compound  symmetry  theory  result
Mo₃NbB₄  Amm2, orthorhombic  DFT-r2SCAN  energy above the convex hull 7 meV atom⁻¹; cohesive energy 6.61 eV atom⁻¹; N(EF) 0.38 per eV per atom; bare electronic specific heat coefficient γ 7.20 mJ/(mol K²); ρ 8.34 g/cc
InSrBa₄  P4/mmm, tetragonal  DFT-r2SCAN  energy above the convex hull 32 meV atom⁻¹; cohesive energy 2.27 eV atom⁻¹; N(EF) 0.44 per eV per atom; bare electronic specific heat coefficient γ 6.24 mJ/(mol K²); ρ 3.70 g/cc
Ir₄TaCe₂Si₃  P4̄m2, tetragonal  DFT-r2SCAN  energy above the convex hull 0.0 meV atom⁻¹; cohesive energy 6.87 eV atom⁻¹; N(EF) 0.85 per eV per atom; bare electronic specific heat coefficient γ 20.1 mJ/(mol K²); ρ 12.31 g/cc; formation energy with SOC -1.035 eV atom⁻¹
V₂TaTe₆  C2/m, monoclinic  r2SCAN+rVV10  energy above the convex hull 62 meV atom⁻¹; cohesive energy 4.14 eV atom⁻¹; N(EF) 0.28 per eV per atom; bare electronic specific heat coefficient γ 6.03 mJ/(mol K²); ρ 7.03 g/cc; formation energy with SOC -0.444 eV atom⁻¹
Hf4Ni3Cu  Pmm2  DFT-r2SCAN  energy above the convex hull 19 meV atom⁻¹; cohesive energy 5.81 eV atom⁻¹; N(EF) 0.61 per eV per atom; bare electronic specific heat coefficient γ 11.44 mJ/(mol K²); ρ 12.19 g/cc; formation energy with SOC -0.409 eV atom⁻¹
Na2HgPb  F-43m  DFT-r2SCAN  energy above the convex hull 18 meV atom⁻¹; cohesive energy 1.61 eV atom⁻¹; N(EF) 0.14 per eV per atom; bare electronic specific heat coefficient γ 1.32 mJ/(mol K²); ρ 7.54 g/cc; formation energy with SOC -0.295 eV atom⁻¹
GaPt₆Sr₂B  R3̄m, rhombohedral  DFT-r2SCAN  energy above the convex hull 41 meV atom⁻¹; cohesive energy 5.46 eV atom⁻¹; N(EF) 0.33 per eV per atom; bare electronic specific heat coefficient γ 7.8 mJ/(mol K²); ρ 12.82 g/cc; formation energy with SOC -0.749 eV atom⁻¹
GaBa₄Ge₃  Pmm2, orthorhombic  DFT-r2SCAN  energy above the convex hull 21 meV atom⁻¹; cohesive energy 3.49 eV atom⁻¹; N(EF) 0.32 per eV per atom; bare electronic specific heat coefficient γ 6.08 mJ/(mol K²); ρ 5.15 g/cc